Within r2SCAN, a LaOS(311) slab in Cmce (O2S-terminated, with La4S2 beneath) is found to have a mean in-plane tensile surface stress of 1.0 N/m.
Within r2SCAN, a CrMnIr2(111) slab in P4/mmm (CrMnIr2-terminated, with CrMnIr2 beneath) is found to have a mean in-plane tensile surface stress of 1.4 N/m.
a Mg8Rh2Pd(010) slab in C2/m (Mg8Rh2Pd-terminated, with Mg8Rh2Pd beneath) was studied in r2SCAN, where its mean in-plane tensile surface stress equals 0.9 N/m.
Within r2SCAN, the (100) surface of Au2ZrAl in Fm-3m (ending in half a plane of Au over ZrAl) is found to have a mean in-plane tensile surface stress of 1.2 N/m.
Within r2SCAN, a pyrite-type IrO2(111) slab (terminated by 3 O, with O beneath) is found to have a mean in-plane tensile surface stress of 2.3 N/m.
a Ca2CuZn2P3(11-20) slab in P6_3/mmc (Ca2CuZn2P3-terminated, with Ca2CuZn2P3 beneath) was studied in r2SCAN, where its mean in-plane tensile surface stress equals 0.2 N/m.
Within r²SCAN+rVV10, a PbPo(110) slab in Fm-3m (PbPo-terminated, with PbPo beneath) is found to have a mean in-plane tensile surface stress of 0.5 N/m.
The (100) surface of Pa in I4/mmm (ending in Pa over Pa) was studied in r2SCAN, where its mean in-plane tensile surface stress equals 1.5 N/m.